Simulation summary

At the DFT-r2SCAN level, tetragonal Li5PSe (P4/mmm) shows a G_VRH of 35.34 GPa, an isotropic Young's modulus in the Voigt–Reuss–Hill (VRH) scheme of 81.64 GPa, a C11 of 99.71 GPa, a C12 of -3.82 GPa and a C13 of 23.78 GPa.

At the PET-MAD-S 1.6 (machine-learned potential) level, orthorhombic RbK2F3 (Immm) shows a G_VRH of 10.65 GPa, an isotropic Young's modulus in the Voigt–Reuss–Hill (VRH) scheme of 28.30 GPa, a Hill-averaged Poisson ratio of 0.328, a longitudinal wave velocity of the polycrystalline aggregate of 3.782 km/s, a polycrystalline transverse sound velocity of 1.912 km/s and a θ_D^el of 231.4 K.

At the PET-OMAD-S (machine-learned potential) level, Y2SnS (I41/amd) shows a G_VRH of 32.41 GPa, an isotropic Young's modulus in the Voigt–Reuss–Hill (VRH) scheme of 83.99 GPa, a C11 of 163.6 GPa, a C12 of 19.68 GPa, a C13 of 15.52 GPa and a C33 of 189.0 GPa.

At the PET-MAD-S 1.6 (machine-learned potential) level, La2SbTe (Fd-3m) shows a G_VRH of 25.31 GPa, an isotropic Young's modulus in the Voigt–Reuss–Hill (VRH) scheme of 65.42 GPa, a C11 of 128.6 GPa, a C12 of 14.44 GPa, a C44 of 13.64 GPa and a Hill-averaged Poisson ratio of 0.292.